Ti2ZrC3 (space group I4/mmm)
functional: DFT-r2SCAN
formation energy: -0.97 eV per atom

orthorhombic As2O2S (space group Pmn2_1)
functional: r2SCAN+rVV10
formation energy: -0.86 eV per atom

monoclinic MnGe4Te5 (space group Cm)
functional: DFT-r2SCAN
formation energy: -0.11 eV per atom

tetragonal HfTaFe2Sb2 (space group I-42d)
functional: DFT-PBE
formation energy: -0.32 eV per atom

orthorhombic ThNi (space group Cmcm)
functional: DFT-PBE
formation energy: -0.43 eV per atom

CaIn2P2 (space group R-3m)
functional: DFT-r2SCAN
formation energy: -0.77 eV per atom

tetragonal CaYCo4B4 (space group P4/mmm)
functional: DFT-r2SCAN
formation energy: -0.43 eV per atom

rock salt MgO
functional: DFT-PBEsol
formation energy: -2.79 eV per atom
expt.: formation enthalpy = -601.7 kJ/mol (298 K, coarse-crystalline)

triclinic Na5Co2F12 (space group P-1)
functional: r2SCAN+U
formation energy: -2.56 eV per atom

Rb5OI2Br (space group P4mm)
functional: r2SCAN+rVV10
formation energy: -1.58 eV per atom

rhombohedral TaGeC2 (space group R3m)
functional: PET-OMat-S (machine-learned potential)
formation energy: 0.33 eV per atom

tetragonal NbMnNi2Sb2 (space group P-4m2)
functional: DFT-r2SCAN
formation energy: -0.31 eV per atom

tetragonal LiMnAs (space group P4/nmm)
functional: DFT-r2SCAN
formation energy: -0.71 eV per atom

rhombohedral Cu3GeS3Cl (space group R3m)
functional: DFT-r2SCAN
formation energy: -0.43 eV per atom

tetragonal LaSn2Pb (space group P4/mmm)
functional: DFT-PBEsol
formation energy: -0.59 eV per atom

HfRuPtSi2 (space group I-4m2)
functional: PET-OMat-S (machine-learned potential)
formation energy: -0.78 eV per atom

Hf2CP (space group R-3m)
functional: MACE-MPA-0 (machine-learned potential)
formation energy: -1.12 eV per atom

Pd2Bi2Sb (space group R3m)
functional: DFT-r2SCAN
formation energy: -0.26 eV per atom

K2TcBr6 (space group P21/c)
functional: r2SCAN+rVV10
formation energy: -1.27 eV per atom

Na3AgSe2 (space group P-4m2)
functional: DFT-HSE06
formation energy: -0.93 eV per atom

tetragonal W3Be2 (space group P4/mbm)
functional: DFT-r2SCAN
formation energy: -0.18 eV per atom

orthorhombic CeRuGa2 (space group Cmcm)
functional: DFT-r2SCAN
formation energy: -0.66 eV per atom

trigonal Mn3Pt2Te6I2 (space group P-3m1)
functional: r2SCAN+rVV10
formation energy: -0.50 eV per atom

orthorhombic Sr2ZnSi3 (space group Imm2)
functional: DFT-r2SCAN
formation energy: -0.49 eV per atom